First-principles data

WCo (space group R-3m) by r²SCAN => E_hull 94 meV atom⁻¹, E_coh per atom 6.25 eV atom⁻¹, DOS at EF 0.75 per eV per atom, unrenormalized Sommerfeld coefficient γ0 3.52 mJ/(mol K²), theoretical density 15.64 g/cm3, spin-orbit-corrected formation energy per atom 0.104 eV atom⁻¹
tetragonal Ni6IrZn (space group P4/mmm, no. 123) by r²SCAN => E_hull 9 meV atom⁻¹, E_coh per atom 4.62 eV atom⁻¹, DOS at EF 0.78 per eV per atom, unrenormalized Sommerfeld coefficient γ0 14.64 mJ/(mol K²), theoretical density 11.18 g/cm3, spin-orbit-corrected formation energy per atom -0.063 eV atom⁻¹
orthorhombic BaSn2Bi3 (space group Pmmn, no. 59) by r2SCAN+rVV10 => E_hull 116 meV atom⁻¹, E_coh per atom 3.09 eV atom⁻¹, DOS at EF 0.34 per eV per atom, unrenormalized Sommerfeld coefficient γ0 4.80 mJ/(mol K²), theoretical density 8.04 g/cm3, spin-orbit-corrected formation energy per atom -0.293 eV atom⁻¹
CrTi4Se8 (space group R-3m) by r²SCAN => E_hull 50 meV atom⁻¹, E_coh per atom 4.47 eV atom⁻¹, DOS at EF 0.47 per eV per atom, unrenormalized Sommerfeld coefficient γ0 14.3 mJ/(mol K²), theoretical density 5.10 g/cm3
orthorhombic Mg6CuAg5 (space group Cmmm, no. 65) by r²SCAN => E_hull 15 meV atom⁻¹, E_coh per atom 2.55 eV atom⁻¹, DOS at EF 0.27 per eV per atom, unrenormalized Sommerfeld coefficient γ0 7.6 mJ/(mol K²), theoretical density 5.90 g/cm3
ScCo3B2 (space group P6/mmm) by r²SCAN => E_hull 7 meV atom⁻¹, E_coh per atom 5.56 eV atom⁻¹, DOS at EF 0.33 per eV per atom, unrenormalized Sommerfeld coefficient γ0 4.62 mJ/(mol K²), theoretical density 6.67 g/cm3
LaYNi2Al4 (space group Amm2) by r²SCAN => E_hull 24 meV atom⁻¹, E_coh per atom 4.59 eV atom⁻¹, DOS at EF 0.47 per eV per atom, unrenormalized Sommerfeld coefficient γ0 8.80 mJ/(mol K²), theoretical density 4.99 g/cm3
orthorhombic Y3GaC3 (space group Pmma, no. 51) by r²SCAN => E_hull 6 meV atom⁻¹, E_coh per atom 5.98 eV atom⁻¹, DOS at EF 0.30 per eV per atom, unrenormalized Sommerfeld coefficient γ0 4.97 mJ/(mol K²), theoretical density 4.98 g/cm3